{"formula": "alpha-dimagnesium silicate", "xc": "r2SCAN shifted to the HSE06 gap", "real part of the refractive index for E ∥ a at 589 nm": 1.63, "refractive index at 589 nm for light polarized along b": 1.64, "RI at 589 nm (along c)": 1.65, "experiment": "refractive index = 1.66 (forsterite, at 589 nm)"}
{"formula": "SrBa3Sb2O9", "sg": "P-1, No. 2", "xc": "r2SCAN shifted to the HSE06 gap", "index of refraction at 589 nm along a principal axis tilted 47° from b": 1.88, "refractive index at 589 nm for light polarized at 4° to a": 1.88, "refractive index (589 nm, 39° from c)": 1.89}